First-principles data

hybrid DFT (HSE06) gives orthorhombic Ba$_{4}$In$_{6}$O$_{13}$ [#45] a magnetization M of 0.00 μB/atom.
hybrid DFT (HSE06) gives trigonal SrGe$_{4}$O$_{9}$ [#150] a magnetization M of 0.00 μB/atom.
r²SCAN+rVV10 predicts that orthorhombic ScSe$_{5}$ [#63] has a magnetization M of 0.00 μB/atom.
r²SCAN+rVV10 gives monoclinic Ca$_{6}$Ge$_{2}$NS [#14] a magnetization M of 0.08 μB/atom.
hybrid DFT (HSE06) predicts that trigonal Pt$_{3}$Co$_{3}$Ni$_{4}$ [#156] (on the lattice of Fe3Co3Ni4) has a magnetization M of 0.96 μB/atom.
r²SCAN+rVV10 predicts that α-B$_{6}$O has a magnetization M of 0.00 μB/atom.
r²SCAN+rVV10 predicts that 1T-Gd$_{2}$CCl$_{2}$ [#164] has a magnetization M of 0.00 μB/atom.
HSEsol predicts that AgZn2AlTe4 [I-42m] has a magnetization M of 0.00 μB/atom.
DFT (r2SCAN) predicts that tetragonal La$_{6}$Co$_{13}$Pb [#140] has a magnetization M of 1.04 μB/atom.
DFT (r2SCAN) gives orthorhombic NH$_{4}$LiSeO$_{4}$ [#33] a magnetization M of 0.00 μB/atom.
DFT-LDA predicts that Ca2CoZnO6 [C2/m] (on the lattice of Ca2IrZnO6) has a magnetization M of 0.30 μB/atom.
r²SCAN+rVV10 predicts that AgGaTeS [Cc] has a magnetization M of 0.00 μB/atom.
r²SCAN+rVV10 gives rhombohedral GaHfSe$_{3}$ [#160] a magnetization M of 0.00 μB/atom.
DFT (r2SCAN) gives tetragonal Ba$_{2}$MnPd$_{3}$As$_{4}$ [#115] a magnetization M of 0.00 μB/atom.
hybrid DFT (HSE06) predicts that AgGa5S8 [P-42m] has a magnetization M of 0.00 μB/atom.
vdW-DF-cx gives β-Nb$_{3}$Br$_{8}$ a magnetization M of 0.00 μB/atom.